crystal & space group & method & mean atomic volume [Å³ per atom] \\
\hline
cubic Ta2ReTc & No. 225 & DFT (r2SCAN) & 16.1 \\
tetragonal TiSiC2 & No. 115 & DFT (PBEsol) & 11.7 \\